DFT results

At the r2SCAN level, Ba2Pt4CuAs3 [P-4m2] shows a density of states at the Fermi level of 0.46 per eV per atom.

At the r2SCAN level, BaRhIn2 intermetallic [Cmcm, No. 63] shows a density of states at the Fermi level of 0.45 per eV per atom.

At the r2SCAN level, ordered Zn7Ga0.5Al0.5 [P4/mmm, No. 123] shows a density of states at the Fermi level of 0.31 per eV per atom.

At the r2SCAN level, Ni12CuGe3 (nickel copper germanide) [P4/mmm, No. 123] shows a density of states at the Fermi level of 0.77 per eV per atom.

At the r2SCAN level, Cu8As (copper arsenide) [I4/mmm, No. 139] shows a density of states at the Fermi level of 0.32 per eV per atom.

According to r2SCAN, Zn2InGa4 intermetallic [Immm, No. 71] has a density of states at the Fermi level of 0.37 per eV per atom.

At the r2SCAN level, Ca3Ir8B6 (calcium iridium boride) [Fmmm, No. 69] shows a density of states at the Fermi level of 0.19 per eV per atom.

At the r2SCAN level, ZrMn11B [P1] shows a density of states at the Fermi level of 0.42 per eV per atom.

According to r2SCAN, Y3RhPt2ZnIn2 [Amm2, No. 38] has a density of states at the Fermi level of 0.68 per eV per atom.

According to r2SCAN, HfPd6Te (hafnium palladium telluride) [P4/mmm, No. 123] has a density of states at the Fermi level of 0.54 per eV per atom.

According to r2SCAN, K2Ni2CrSe4 (potassium nickel chromium selenide) [C2/m, No. 12] has a density of states at the Fermi level of 0.27 per eV per atom.

At the r2SCAN level, Ni2Pt3Au intermetallic [P4/mmm, No. 123] shows a density of states at the Fermi level of 0.86 per eV per atom.